Calculated properties

formula & symmetry & functional & result \\
\hline
hexagonal MnSb & - & DFT-PBE & cell volume (Z = 2) 81.27 Å³ \\
NiPt$_5$Cu$_4$Ga$_2$ & C2/m & MACE-MPA-0 (machine-learned potential) & cell volume 330.6 Å³; number of atoms in the cell 24 \\
rock salt SnTe & - & DFT-PBEsol & cell volume 248.7 Å³; number of atoms in the cell 8; volume per atom 31.09 Å³ \\
Ga$_4$Al$_3$NP$_6$ & R3m & r2SCAN+rVV10 & cell volume (hexagonal axes, 42 atoms) 789.0 Å³ \\
BeZnGe$_2$N$_4$ & I-42m & PET-OMAD-S (machine-learned potential) & cell volume 162.2 Å³; number of formula units Z 2 \\
Al$_2$TeSeAt$_2$ & P-1 & HSE06+D3(BJ) & cell volume 393.9 Å³; number of formula units Z 2 \\
CdZnSi2P4 & I-4 & DFT-r2SCAN & cell volume 321.1 Å³; number of formula units Z 2 \\
LiC & Immm & CHGNet 0.3.0 (machine-learned potential) & cell volume 100.5 Å³; number of atoms in the cell 8 \\
gamma-Ge$_3$N$_4$ & - & DFT-PBE & cell volume (Z = 8) 576.0 Å³; volume per atom 10.29 Å³ \\
Ti$_3$Co$_2$Cu & P-3m1 & DFT-r2SCAN & cell volume (6 atoms) 82.34 Å³ \\
rock salt NbN & - & DFT-PBEsol & cell volume 85.93 Å³; number of atoms in the cell 8 \\
ScGe & Cmcm & DFT-r2SCAN & cell volume (8 atoms) 152.5 Å³ \\